Simulation summary

[r2SCAN with HSE06 band edges] orthorhombic BaTi₄O₉ (Pmmn), fluorine at the oxygen position (F_O), site 4e at 0.25 0.6 0.94 (remark: further charges may be stable): zero-phonon line for hole capture in charge state 0 = 3.78 eV, relaxation energy E_rel (hole capture, initial charge 0) = 0.84 eV, average vibrational quantum for hole capture by a center of charge 0 = 84 meV, lower bound on the HR factor for hole capture at charge 0 = 10.0, classical barrier ΔE_b for non-radiative hole capture in the 0 charge state = 2.57 eV, vertical emission energy for radiative hole capture by the 0 state = 2.94 eV
[r2SCAN+rVV10 with HSE06 band edges] orthorhombic RbCdCl₃ (Pnma), sulfur at the chlorine position (S_Cl), site 4c at 0.47 0.25 0.1: ZPL (e⁻ capture at q = 0) = 3.13 eV, lattice reorganization energy λ (e⁻ capture, initial q = 0) = 1.07 eV, avg. phonon energy (e⁻ capture at q = 0) = 21 meV, Huang–Rhys factor (lower bound) for electron capture in the 0 charge state = 50.5, classical CC-diagram barrier to nonradiative electron trapping by a defect of charge 0 = 0.99 eV, PL band maximum ħω_max for radiative capture of a CBM electron in charge state 0 = 2.06 eV
[r2SCAN with HSE06 band edges] tetragonal AlN (P4₂/mnm), silicon at the nitrogen position (Si_N) (remark: further charges may be stable): zero-phonon line for hole capture in charge state -1 = 3.13 eV, relaxation energy E_rel (hole capture, initial charge -1) = 0.70 eV, average vibrational quantum for hole capture by a center of charge -1 = 72 meV, lower bound on the HR factor for hole capture at charge -1 = 9.7, vertical emission energy for radiative hole capture by the -1 state = 2.43 eV
[r2SCAN with HSE06 band edges] monoclinic Mg₃ZnO₄ (Cm), cobalt at the magnesium position (Co_Mg), site 2a at 0.25 0 0.92: ZPL (e⁻ capture at q = +1) = 2.36 eV, lattice reorganization energy λ (e⁻ capture, initial q = +1) = 0.90 eV, avg. phonon energy (e⁻ capture at q = +1) = 74 meV, Huang–Rhys factor (lower bound) for electron capture in the +1 charge state = 12.2, PL band maximum ħω_max for radiative capture of a CBM electron in charge state +1 = 1.46 eV
[r2SCAN+rVV10 with HSE06 band edges] rhombohedral Mg₂BrCl₃ (R3̄m), vacant magnesium site (Va_Mg), site 3a at 0 0 0: ZPL (e⁻ capture at q = -1) = 3.96 eV, lattice reorganization energy λ (e⁻ capture, initial q = -1) = 1.60 eV, avg. phonon energy (e⁻ capture at q = -1) = 30 meV, Huang–Rhys factor (lower bound) for electron capture in the -1 charge state = 52.9, classical CC-diagram barrier to nonradiative electron trapping by a defect of charge -1 = 0.88 eV, PL band maximum ħω_max for radiative capture of a CBM electron in charge state -1 = 2.37 eV
[r2SCAN with HSE06 band edges] BeSiAsP (I212121), As vacancy: zero-phonon line for hole capture in charge state 0 = 0.84 eV, relaxation energy E_rel (hole capture, initial charge 0) = 0.18 eV, average vibrational quantum for hole capture by a center of charge 0 = 37 meV, lower bound on the HR factor for hole capture at charge 0 = 4.9, classical barrier ΔE_b for non-radiative hole capture in the 0 charge state = 0.62 eV, vertical emission energy for radiative hole capture by the 0 state = 0.67 eV
[r2SCAN with HSE06 band edges] geikielite (MgTiO3) (R-3), Al on Mg's site (remark: further charges may be stable): zero-phonon line for hole capture in charge state 0 = 4.34 eV, relaxation energy E_rel (hole capture, initial charge 0) = 0.90 eV, average vibrational quantum for hole capture by a center of charge 0 = 71 meV, lower bound on the HR factor for hole capture at charge 0 = 12.6, classical barrier ΔE_b for non-radiative hole capture in the 0 charge state = 3.29 eV, vertical emission energy for radiative hole capture by the 0 state = 3.44 eV
[r2SCAN with HSE06 band edges] tetragonal Ba₃Sn₂ (P4₃2₁2), gallium at the tin position (Ga_Sn): zero-phonon line for hole capture in charge state -1 = 0.45 eV, relaxation energy E_rel (hole capture, initial charge -1) = 0.05 eV, vertical emission energy for radiative hole capture by the -1 state = 0.40 eV, PL band width W(300 K) for hole capture by the -1 state = 0.13 eV